First-principles data

With r²SCAN+rVV10, we obtain for the hexagonal Zr(0001)/cubic SrZrO₃(100) interface, coincidence cell 3 a smallest cross-interface atomic separation of 2.10 Å and an interface dipole of 1.93 eV.